First-principles data

We ran r²SCAN+rVV10 on orthorhombic RbCaAlTe₃ (Cmcm) and found that its a-axis electron effective mass is 0.16 mₑ, its electron effective mass along the c axis is 0.66 mₑ and its m_e* along b is 1.4 mₑ.

When hexagonal BaO (P6₃/mmc) is calculated with r²SCAN+rVV10, the in-plane (ab) electron effective mass is 0.37 mₑ and the electron effective mass along the c axis is 0.58 mₑ. In the lab, BaO (phase not stated) shows an electron mass of 0.59 m_e (600 K, Hall mobility).

When monoclinic CaBiCuS₃ (P2₁/m) is calculated with r2SCAN, the m_e* along b is 0.29 mₑ, the effective electron mass at 8° to the a* axis is 1.3 mₑ and the effective mass of electrons at an angle of 8° to the crystallographic c axis is 3.3 mₑ.

We ran r²SCAN+rVV10 on orthorhombic Cs₂Li₂ZrTe₄ (C222) and found that its a-axis electron effective mass is 0.77 mₑ, its electron effective mass along the c axis is 1.1 mₑ and its m_e* along b is 5.8 mₑ.

When triclinic C₁₂H₁₀BrN₃O₂S (P1̄) is calculated with r²SCAN+rVV10, the electron effective mass along a direction 26° from [11̄1̄] is 1.8 mₑ, the electron effective mass along a direction 10° from [111] is 5.8 mₑ and the conduction-band effective mass at 21° to the b direction is 24 mₑ.

We ran r²SCAN+rVV10 on monoclinic C₁₅H₁₂Br₂N₂O₃ (Cc) and found that its m_e* along b is 1.0 mₑ and its m_e* (2° from [100]) is 2.1 mₑ.

We ran r²SCAN+rVV10 on tetragonal FrNa₂SbS₄ (I4̄2m) and found that its in-plane (ab) electron effective mass is 1.1 mₑ and its electron effective mass along the c axis is 0.87 mₑ.

When Nd2Hf2O5S2 (I4/mmm) is calculated with r2SCAN, the in-plane (ab) electron effective mass is 0.38 mₑ and the electron effective mass along the c axis is 34 mₑ.

When In4GeSb2Te (I-42m) is calculated with r²SCAN+rVV10, the in-plane (ab) electron effective mass is 0.019 mₑ and the electron effective mass along the c axis is 0.022 mₑ.

When monoclinic K₃Pu(PO₄)₂ (P2₁/m) is calculated with r2SCAN, the m_e* along b is 14 mₑ and the electron effective mass along the c axis is 17 mₑ.

We ran r²SCAN+rVV10 on C2H10N2Nd2O16S4 (P-1) and found that its effective electron mass at 13° to the a* axis is 2.3 mₑ and its conduction-band effective mass at 11° to the b direction is 4.3 mₑ.

When triclinic Ag₂F₅ (P1̄) is calculated with r2SCAN, the electron effective mass along a direction 14° from [111] is 0.90 mₑ, the electron effective mass along a direction 11° from [111̄] is 2.8 mₑ and the electron effective mass along a direction 20° from [11̄0] is 11 mₑ.